Simulation summary

crystal & space group & functional & remark & result \\
\hline
ZnSe & R3m & DFT-r2SCAN & signs depend on the cell's orientation & lattice-mediated part of the Pockels coefficient r$_{33}$ -0.27 pm/V; lattice-mediated part of the Pockels coefficient r$_{13}$ 0.19 pm/V; lattice-mediated part of the Pockels coefficient r$_{51}$ 0.18 pm/V; lattice-mediated part of the Pockels coefficient r$_{22}$ -0.05 pm/V \\
c-sodium thioantimonate & - & DFT-r2SCAN & signs depend on the cell's orientation & lattice-mediated part of the Pockels coefficient r$_{41}$ -0.39 pm/V \\
monoclinic Lu$_3$Y$_{13}$O$_{24}$ & C2 & DFT-r2SCAN & signs depend on the cell's orientation & lattice-mediated part of the Pockels coefficient r$_{12}$ 0.17 pm/V; lattice-mediated part of the Pockels coefficient r$_{32}$ -0.08 pm/V; lattice-mediated part of the Pockels coefficient r$_{61}$ 0.09 pm/V; lattice-mediated part of the Pockels coefficient r$_{43}$ -0.06 pm/V; lattice-mediated part of the Pockels coefficient r$_{22}$ 0.04 pm/V; lattice-mediated part of the Pockels coefficient r$_{41}$ -0.03 pm/V \\
monoclinic BiGa$_2$Al(BO$_3$)$_4$ & C2 & DFT-r2SCAN & signs depend on the cell's orientation & lattice-mediated part of the Pockels coefficient r$_{22}$ -0.43 pm/V; lattice-mediated part of the Pockels coefficient r$_{61}$ 0.28 pm/V; lattice-mediated part of the Pockels coefficient r$_{12}$ 0.22 pm/V; lattice-mediated part of the Pockels coefficient r$_{43}$ 0.26 pm/V; lattice-mediated part of the Pockels coefficient r$_{41}$ -0.21 pm/V; lattice-mediated part of the Pockels coefficient r$_{52}$ -0.14 pm/V \\
half-Heusler DyNiBi & - & DFT-r2SCAN & signs depend on the cell's orientation & lattice-mediated part of the Pockels coefficient r$_{41}$ -0.75 pm/V \\
orthorhombic ZnBeTe$_2$ & Pmn2$_1$ & r2SCAN and r2SCAN+rVV10 & signs depend on the cell's orientation & lattice-mediated part of the Pockels coefficient r$_{33}$ 0.33 pm/V; lattice-mediated part of the Pockels coefficient r$_{23}$ 0.06 pm/V; lattice-mediated part of the Pockels coefficient r$_{13}$ 0.04 pm/V; lattice-mediated part of the Pockels coefficient r$_{42}$ -0.04 pm/V; lattice-mediated part of the Pockels coefficient r$_{51}$ -0.04 pm/V \\
tetragonal Cu$_2$ZnHfS$_4$ & I$\bar{4}$2m & DFT-r2SCAN & signs depend on the cell's orientation & lattice-mediated part of the Pockels coefficient r$_{41}$ -1.17 pm/V; lattice-mediated part of the Pockels coefficient r$_{63}$ -0.38 pm/V \\
trigonal MgZnTe$_2$ & P3m1 & r2SCAN and r2SCAN+rVV10 & signs depend on the cell's orientation & lattice-mediated part of the Pockels coefficient r$_{33}$ 0.05 pm/V; lattice-mediated part of the Pockels coefficient r$_{22}$ 0.15 pm/V; lattice-mediated part of the Pockels coefficient r$_{13}$ 0.24 pm/V; lattice-mediated part of the Pockels coefficient r$_{51}$ -0.04 pm/V \\